CdPb2Sn2Te5 [Imm2] by HSE → unit cell volume 646.2 Å³, number of formula units Z 2, volume per atom 32.31 Å³